Computed values

At the r2SCAN+rVV10 level, monoclinic GaBa2LiS4(10-4) (P2_1/m) (outermost layer half a plane of GaBa2LiS4, subsurface GaBa2LiS4, from the bulk band edges) shows a surface ionisation energy of 4.60 eV.
According to HSE06 hybrid DFT, a (100)-oriented surface of orthorhombic Cs2CrO4 (cesium chromate) (Pnma) (outermost layer Cs, subsurface O, from the bulk band edges) has a surface ionisation energy of 6.48 eV.
According to BLYP, tetragonal La2NBi(100) (P4/nmm) (4.8 Å film) has a surface ionisation energy of 2.49 eV.
According to HISS+SOC, tetragonal Ag3LiCl4(100) (I-42m) (11.6 Å film) has a surface ionisation energy of 8.70 eV.
At the r2SCAN+rVV10 level, tetragonal BeMgSe2(102) (I-42d) shows a surface ionisation energy of 6.33 eV.
According to PBEsol+D3, a (010)-oriented surface of orthorhombic RbSnCl3 (rubidium tin trichloride) (Amm2) (7.6 Å film) (remark: doubtful: the cells may differ in a second way, such as a distortion that only some of them made, so their differences needn't come from the stated change) has a surface ionisation energy of 5.70 eV.
At the r2SCAN+U level, the (100) surface of Mg4W2O9 (C2/c) (ending in Mg2O over 2 O and W2O2, from the bulk band edges) shows a surface ionisation energy of 3.33 eV.
At the HSE06 hybrid DFT level, the (105) surface of Ba3Sn2 (P43212) (ending in BaSn over Ba2Sn, from the bulk band edges) shows a surface ionisation energy of 3.06 eV.
According to r2SCAN meta-GGA, tetragonal K4UO10P2(001) (P4_2/nmc) has a surface ionisation energy of 5.54 eV.
According to r2SCAN+rVV10, a (100)-oriented surface of monoclinic Cu(BF4)2 (copper(II) tetrafluoroborate) (C2/m) (outermost layer F, subsurface B, F and 2 F, from the bulk band edges) has a surface ionisation energy of 9.55 eV.
According to r2SCAN+rVV10, triclinic C12H12Br2N2Zn(01-1) (P-1) (outermost layer H (out of CH3), subsurface CH (out of ZnCH2), half a plane of C, N, 2 H (out of 3 H) and CH, from the bulk band edges) has a surface ionisation energy of 6.28 eV.
According to sX-LDA, a nanosheet of rhombohedral SiBiTe3 (R-3) (3 layers) has a surface ionisation energy of 5.48 eV.